Calculated properties

YbCO₃ in Pmmn by DFT (r2SCAN) => mean Bader charge (Yb) 1.70 e, mean Bader charge (C) 2.31 e, mean Bader charge (O) -1.34 e
BaMg₄Au₄ in P4₂/nmc by DFT (r2SCAN) => mean Bader charge (Ba) 1.35 e, mean Bader charge (Mg) 1.52 e, mean Bader charge (Au) -1.86 e
Zr₂PS in R3m by DFT (r2SCAN) => mean Bader charge (Zr) 1.63 e, mean Bader charge (P) -1.84 e, mean Bader charge (S) -1.43 e
Ta₂WRu₅B₂ in P4/mbm by DFT (r2SCAN) => mean Bader charge (Ta) 1.40 e, mean Bader charge (W) 0.68 e, mean Bader charge (Ru) -0.59 e, mean Bader charge (B) -0.26 e
Fr₂BiCuBr₆ in Fm3̄m by r2SCAN+rVV10 => mean Bader charge (Fr) 0.86 e, mean Bader charge (Bi) 1.43 e, mean Bader charge (Cu) 0.66 e, mean Bader charge (Br) -0.64 e
ThNi₂Ge₂ in I4/mmm by DFT (r2SCAN) => mean Bader charge (Th) 1.82 e, mean Bader charge (Ni) -0.40 e, mean Bader charge (Ge) -0.52 e
V₃Au₂ in I4/mmm by DFT (r2SCAN) => mean Bader charge (V) 0.48 e, mean Bader charge (Au) -0.71 e
Sc₄Ti₂Ge₃N₃ in C2/c by DFT (r2SCAN) => mean Bader charge (Sc) 1.61 e, mean Bader charge (Ti) 1.51 e, mean Bader charge (Ge) -1.19 e, mean Bader charge (N) -1.96 e